First-principles data

MgSc₂SiO₆ (space group P6̄m2, hexagonal) was studied in HSE06 hybrid DFT, where its density equals 3.696 g/cm³, its mean distance to the nearest neighbour equals 1.871 Å, its lattice constant a equals 3.331 Å, its lattice constant c equals 11.14 Å and its mean distance from the Si site to its 5 nearest neighbours equals 1.806 Å.